First-principles data

## tetragonal AlCuSiTe₄ (I4̄)
r2SCAN+rVV10 results
conventional cell volume (14 atoms): 398.7 Å³

## tetragonal AuAg₂MnS₄ (I4̄2m)
TM results
unit-cell volume: 334.7 Å³
number of atoms in the cell: 16

## triclinic Zn₂Ag₃Cu₃Ba₈ (P1)
GGA-PBEsol results
unit cell volume: 526.5 Å³
number of atoms in the cell: 16

## rhombohedral AlGaNP (R3m)
GGA-PBE results
unit cell volume (hexagonal axes): 191.3 Å³
number of formula units Z: 3

## monoclinic In₃Au₂Sr (C2/m)
r²SCAN results
cell volume: 889.2 Å³
number of atoms in the cell: 36
volume per atom: 24.70 Å³

## monoclinic CrTbO₄ (P2₁/c)
r2SCAN+U results
unit cell volume (24 atoms): 295.0 Å³
volume per atom: 12.29 Å³

## Pd2Au (C2/c)
GGA-PBEsol results
cell volume V (12 atoms): 184.8 Å³

## monoclinic MoW₂N₃ (Cm)
PET-MAD-S 1.6 (machine-learned potential) results
unit cell volume (12 atoms): 121.3 Å³

## MnCr2Co5 (Cmmm)
r²SCAN results
conventional cell volume (16 atoms): 164.2 Å³

## TiSn2S6 (R-3)
r2SCAN+D3(BJ) results
unit cell volume (hexagonal axes, 27 atoms): 593.5 Å³

## monoclinic InTe (C2/m)
r²SCAN results
unit cell volume (24 atoms): 901.0 Å³

## cubic antiperovskite ZnFe₃C
r2SCAN+rVV10 results
unit-cell volume (Z = 1): 54.99 Å³

## orthorhombic GaAl₃P₂As₂ (Fmm2)
GFN1-xTB (tight binding) results
volume of the unit cell: 697.6 Å³
number of formula units Z: 4

## cubic Sn₃CaSe₃S (Pm3̄m)
GGA-PBEsol results
cell volume V: 204.1 Å³
number of atoms in the cell: 8

## triclinic AgTa₂Br₁₂ (P1̄)
HSE06+D3(BJ) results
unit cell volume (15 atoms): 431.6 Å³

## monoclinic Bi₄Sb₄Te₃Se₃ (Cm)
LDA results
unit-cell volume: 842.0 Å³
number of formula units Z: 2